| Compound | Symmetry | Case | Method | Remark | Net magnetic moment [μB/atom] |
|---|---|---|---|---|---|
| rhombohedral O6Pb2SnTi | R3, no. 146 | - | r2SCAN meta-GGA | - | 0.00 |
| GdMo5O8 | P21/c | - | r²SCAN+U | - | 0.00 |
| PbLaS | P4/nmm | - | r²SCAN+rVV10 | - | 0.00 |
| orthorhombic FeF4 (iron(IV) fluoride) | Cmmm, no. 65 | +1.5% uniaxial deformation along [100] | rVV10 | not the ground state | 0.00 |
| hexagonal CrMoN2 | P63/mmc, no. 194 | - | r2SCAN meta-GGA | - | 0.00 |
| orthorhombic MnRb2S2 | Ibam, no. 72 | - | r²SCAN+rVV10 | - | 0.00 |
| tetragonal AsBa2FeO3Sc | P4/nmm, no. 129 | - | r2SCAN meta-GGA | - | 0.00 |
| LiNiO2 | C2/m | - | r2SCAN meta-GGA | the magnetic order is undecided | 0.25 |
| monoclinic FeNbTe3 | P21/m, no. 11 | - | r²SCAN+rVV10 | - | 0.00 |
| TaFeSi2 | Pbam | - | r2SCAN meta-GGA | - | 0.00 |
| hexagonal AgSn3Ti5 | P63/mcm, no. 193 | - | r2SCAN meta-GGA | - | 0.24 |
| triclinic Cr7O24P6 | P-1, no. 2 | - | r²SCANh | - | 0.00 |
| monoclinic Fe5Ge2 | C2/m, no. 12 | ferromagnetic configuration | vdW-DF-cx | - | 1.66 |
| orthorhombic AgInSSe | I212121, no. 24 | - | HSEsol | - | 0.00 |
| La2BiInN2 | R3m | - | HSE06 hybrid DFT | - | 0.00 |
| orthorhombic CEu2GeIr2 | Immm, no. 71 | - | r2SCAN meta-GGA | - | 2.32 |
| hexagonal CoNi5 | P-62m, no. 189 | - | r2SCAN meta-GGA | - | 0.90 |
| hexagonal Al3NiSi2Ti3 | P-62m, no. 189 | - | r2SCAN meta-GGA | - | 0.18 |
| monoclinic Ca2MgO6Sb | P21/c, no. 14 | - | r2SCAN meta-GGA | - | 0.10 |
| monoclinic CuO5OsPb | C2/c, no. 15 | - | r2SCAN meta-GGA | - | 0.00 |
| Ni3Cu | P-6m2 | - | r2SCAN meta-GGA | - | 0.00 |
| orthorhombic FeHZr | Pmma, no. 51 | - | r2SCAN meta-GGA | - | 0.35 |
| NiW | Pm-3m | on the lattice of NiMn | GGA-PBEsol | - | 0.00 |
| Cs3Na2HgF9 | P-3m1 | - | r2SCAN meta-GGA | - | 0.13 |